| Crystal | Space group | Theory | Result |
|---|---|---|---|
| 4H-SiC | - | r2SCAN | square root of the per-axis mean-square displacement (MSD) of Si at 0 K 0.039 Å; square root of the per-axis mean-square displacement (MSD) of C at 0 K 0.047 Å |
| NaEr(PO4)F | C2/m | r2SCAN | square root of the per-axis mean-square displacement (MSD) of Na at 0 K 0.074 Å; square root of the per-axis mean-square displacement (MSD) of Er at 0 K 0.029 Å; square root of the per-axis mean-square displacement (MSD) of P at 0 K 0.038 Å; square root of the per-axis mean-square displacement (MSD) of O at 0 K 0.059 Å; square root of the per-axis mean-square displacement (MSD) of F at 0 K 0.061 Å |